DFT results

Task: estimate the r2SCAN+rVV10 result for CuLuP$_2$Se$_6$ [P31c, no. 159].
Answer: cell volume V 491.4 Å³ and number of atoms in the cell 20

Task: estimate the DFT-LDA result for titanium dioxide [P3$_2$21, no. 154].
Answer: unit cell volume (9 atoms) 173.0 Å³ and volume per atom 19.23 Å³

Task: estimate the r2SCAN+rVV10 result for AuTaZn$_2$ [Cmmm, no. 65].
Answer: unit-cell volume 124.0 Å³ and number of atoms in the cell 8

Q: What does r2SCAN meta-GGA give for In$_3$Lu$_3$Pd$_2$ [P$\bar{6}$2m, no. 189]?
A: The unit-cell volume (8 atoms) is 176.6 Å³ and the volume per atom is 22.07 Å³.

Task: estimate the r2SCAN meta-GGA result for Be3N2 [R-3m].
Answer: unit-cell volume (hexagonal axes) 240.0 Å³, number of formula units Z 6 and volume per atom 8.000 Å³

Q: What does DFT (PBEsol) give for InPSTe$_2$ [Imm2, no. 44]?
A: The unit cell volume (Z = 4) is 508.2 Å³.

Q: What does DFT (PBE) give for AlInN$_6$Sc$_4$ [Cmmm, no. 65]?
A: The volume of the unit cell is 271.9 Å³, the number of atoms in the cell is 24 and the volume per atom is 11.33 Å³.

Task: estimate the SevenNet-0 (machine-learned potential) result for Cu$_3$LiNi$_3$Sn [Amm2, no. 38].
Answer: conventional cell volume (Z = 2) 200.0 Å³

Task: estimate the HSE06 hybrid DFT result for HgPb$_2$S$_3$ [C2/m, no. 12].
Answer: volume of the conventional unit cell 312.1 Å³, number of atoms in the cell 12 and volume per atom 26.00 Å³

Task: estimate the RPBE result for MoNb [R$\bar{3}$m, no. 166].
Answer: unit cell volume (hexagonal axes, Z = 3) 105.3 Å³

Q: What does PET-MAD-S 1.6 (machine-learned potential) give for AgCl$_6$Li$_5$ [C2/m, no. 12]?
A: The unit cell volume (Z = 2) is 427.8 Å³ and the volume per atom is 17.82 Å³.

Task: estimate the vdW-DF-cx result for Al$_3$AuRh$_2$Zr$_3$ [P$\bar{6}$2m, no. 189].
Answer: unit cell volume (9 atoms) 158.0 Å³ and volume per atom 17.55 Å³